Computed values

formula & symmetry & method & result \\
\hline
In5Ga3Se8 & C2 & GGA-PBEsol & conventional cell volume (32 atoms) 813.3 Å³ \\
cubic LiLuPtGe & F-43m & r²SCAN & conventional cell volume 263.5 Å³; number of atoms in the cell 16 \\
orthorhombic FeRuSi$_8$ & Cmmm & BEEF-vdW & conventional cell volume (20 atoms) 299.7 Å³ \\
Ag2Nb2SeS5 & Cm & GGA-PBEsol & conventional cell volume 363.5 Å³; number of formula units Z 2 \\
orthorhombic BaGa$_2$Sb$_2$ & Pnma & r2SCAN+rVV10 & conventional cell volume 1163 Å³; number of atoms in the cell 40 \\
Cs2CuIrCl6 & Fm-3m & GGA-PBEsol & conventional cell volume (40 atoms) 936.3 Å³; volume per atom 23.41 Å³ \\
tetragonal MgB$_{26}$ & P-4n2 & SCAN & conventional cell volume 399.1 Å³; number of atoms in the cell 54 \\
tetragonal TiNiCuZn & P4mm & PET-OMat-S (machine-learned potential) & conventional cell volume (4 atoms) 53.39 Å³ \\
In3GaAsSb3 & R3m & GGA-PBEsol & conventional cell volume (hexagonal axes) 755.5 Å³; number of atoms in the cell 24; volume per atom 31.48 Å³ \\
tetragonal Sr$_2$ZrTiO$_6$ & P4mm & MACE-MPA-0 (machine-learned potential) & conventional cell volume 136.8 Å³; number of formula units Z 1 \\
SrRhPtAl5 & Imm2 & r²SCAN & conventional cell volume (Z = 2) 301.9 Å³; volume per atom 18.87 Å³ \\
tetragonal Cu$_2$Hg$_2$SnSe$_5$ & P4/mmm & r2SCAN+rVV10 & conventional cell volume (10 atoms) 231.2 Å³; volume per atom 23.12 Å³ \\